Simulation summary

Within r2SCAN+rVV10, N4Si2Ti (space group P-3m1) is found to have a cell volume V (Z = 1) of 71.19 Å³. Within PBEsol, IrRh3 (space group Pm-3m) is found to have a unit cell volume (Z = 1) of 54.52 Å³. Within SevenNet-0 (machine-learned potential), AlGa3Ir2Mn4Pt2Rh4 (space group Fmm2) is found to have a volume of the conventional unit cell of 909.1 Å³ and a number of formula units Z of 4. Within rSCAN, AlN is found to have a unit-cell volume of 41.39 Å³ and a number of formula units Z of 2. Within PBEsol, In4GeS3 (space group I4/mmm) is found to have a cell volume V of 346.1 Å³ and a number of atoms in the cell of 16. As2CCa3Zr (space group P-6m2) was studied in PBEsol, where its volume of the conventional unit cell equals 166.0 Å³ and its number of atoms in the cell equals 7. Within PBE, GeN4Si2 (space group R3m) is found to have a conventional cell volume (hexagonal axes, 42 atoms) of 378.6 Å³. Ti3Co3Ge2Si (space group P-6) was studied in PET-OMat-S (machine-learned potential), where its volume of the unit cell (9 atoms) equals 121.7 Å³. Within PBEsol, Ag2Pt2ScY (space group Pm) is found to have a unit-cell volume of 112.2 Å³ and a number of formula units Z of 1. Al3CuSn2Y3 (space group P-62m) was studied in HSE12s, where its volume of the conventional unit cell (Z = 1) equals 197.2 Å³. Mg4Pd2Pt (space group R-3m) was studied in r2SCAN, where its volume of the unit cell (hexagonal axes, Z = 3) equals 369.6 Å³. Bi3ScSn2 (space group P3m1) was studied in r2SCAN+rVV10, where its unit cell volume equals 2537 Å³ and its number of atoms in the cell equals 78. Within r2SCAN, Al3Hf3Pd2Pt (space group P-6) is found to have a cell volume V of 311.4 Å³ and a number of atoms in the cell of 18. PtTi (space group P4/nmm) was studied in PBEsol, where its cell volume equals 62.61 Å³, its number of formula units Z equals 2 and its volume per atom equals 15.65 Å³. Within r2SCAN, HgNiTm4 (space group F-43m) is found to have a conventional cell volume (Z = 16) of 2276 Å³. Within PBEsol, Bi2GeS2Te2 (space group I-4m2) is found to have a unit-cell volume of 380.8 Å³ and a number of atoms in the cell of 14. Within PBE+D3(BJ), AuF4In (space group Cmmm) is found to have a conventional cell volume (12 atoms) of 208.8 Å³. InNiScZn (space group F-43m) was studied in r2SCAN, where its unit cell volume equals 259.2 Å³, its number of formula units Z equals 4 and its volume per atom equals 16.20 Å³. LiAgFe2Te4 (space group I-4) was studied in r2SCAN+rVV10, where its volume of the conventional unit cell (16 atoms) equals 460.0 Å³ and its volume per atom equals 28.75 Å³. Within LDA, Al3AsInP3 (space group P3m1) is found to have a unit cell volume of 174.0 Å³ and a number of formula units Z of 1. B2Rh3Yb (space group P6/mmm) was studied in PBEsol, where its unit cell volume (6 atoms) equals 75.25 Å³. Within PBEsol, RuSe2 (space group Pnnm) is found to have a volume of the conventional unit cell (Z = 2) of 107.8 Å³ and a volume per atom of 17.97 Å³. fluorite-type F2Mn was studied in r2SCAN+U, where its unit-cell volume (Z = 4) equals 138.5 Å³ and its volume per atom equals 11.54 Å³. Ag2GeTe3 (space group Cmc21) was studied in r2SCAN+SOC, where its unit cell volume equals 755.1 Å³ and its number of atoms in the cell equals 24.